DFT results

At the r²SCAN level, La2BaS4 in I-42d shows a unit cell volume of 721.0 Å³, a number of formula units Z of 4 and a volume per atom of 25.75 Å³. According to r²SCAN, UCsO3Cl in P2_1/m has a unit cell volume of 277.8 Å³ and a number of formula units Z of 2. At the r²SCAN level, NbSiSe in P4/nmm shows a unit cell volume (Z = 2) of 114.5 Å³. At the rVV10 level, InBN2 in C2/m shows a unit cell volume of 187.3 Å³ and a number of formula units Z of 4. According to PET-MAD-S 1.6 (machine-learned potential), tetragonal RhTi has a unit cell volume of 29.67 Å³ and a number of formula units Z of 1. At the vdW-DF-C09 level, Ga2In2ScN5 in Imm2 shows a unit cell volume of 275.8 Å³ and a number of formula units Z of 2. At the GGA-PBEsol level, TiAu4Al in Cmmm shows a unit cell volume of 195.0 Å³, a number of atoms in the cell of 12 and a volume per atom of 16.25 Å³. According to r²SCAN, Zr6ZnS4 in Cmcm has a unit cell volume of 825.0 Å³, a number of formula units Z of 4 and a volume per atom of 18.75 Å³. At the r²SCAN level, Tl2MgSiSe4 in I-42m shows a unit cell volume (Z = 2) of 431.9 Å³ and a volume per atom of 26.99 Å³. According to r²SCAN, Hf11N12 in P-1 has a unit cell volume (Z = 1) of 274.6 Å³. At the optB88-vdW level, Ag2Cu2Ca in I4/mmm shows a unit cell volume of 192.3 Å³, a number of atoms in the cell of 10 and a volume per atom of 19.23 Å³. At the MS-B86bl level, Ti3TaSb2P2 in P3m1 shows a unit cell volume (8 atoms) of 144.4 Å³. At the r²SCAN level, ZrSr3F10 in Cmcm shows a unit cell volume (56 atoms) of 773.9 Å³. According to r²SCAN, W2AlCsO8 in Cmcm has a unit cell volume of 711.4 Å³ and a number of atoms in the cell of 48. According to r²SCAN, Al25Y2N27 in I-4m2 has a unit cell volume of 1177 Å³ and a number of atoms in the cell of 108. At the r²SCAN level, YAsO3 in R3m shows a unit cell volume (hexagonal axes) of 260.7 Å³ and a number of atoms in the cell of 15. According to PET-OMat-S (machine-learned potential), MgPt2 in Pnma has a unit cell volume of 188.8 Å³, a number of atoms in the cell of 12 and a volume per atom of 15.73 Å³. At the HSE06+D3 level, CuGe2P3 in Cc shows a unit cell volume (Z = 4) of 444.0 Å³. According to GGA-PBEsol, PdV in P4/mmm has a unit cell volume (Z = 1) of 27.25 Å³. At the r²SCAN level, AlGa2NiIr2Ti3 in Amm2 shows a unit cell volume (18 atoms) of 263.2 Å³ and a volume per atom of 14.62 Å³. According to r²SCAN, ZrSc2Cl4 in C2/m has a unit cell volume (Z = 4) of 694.4 Å³. At the r²SCAN level, ZnCdMg2S4 in I-42m shows a unit cell volume of 358.4 Å³ and a number of formula units Z of 2. At the r²SCAN level, CsNa3Th2F12 in P3 shows a unit cell volume of 296.8 Å³ and a number of formula units Z of 1. According to MACE-MPA-0 (machine-learned potential), Sr3HfTaNbO9 in Amm2 has a unit cell volume (Z = 2) of 412.7 Å³.